DFT results

crystal & symmetry & system & theory & solution energy of Nb relative to its pure element [eV] & solution energy of Nb referenced to its chemical potential at saturation [eV] & change in crystal volume on incorporating a single niobium impurity [Å3] \\
\hline
Fe3Co & P4/mmm & dilute Nb solute & r2SCAN & 0.60 & 0.65 & 6.5 \\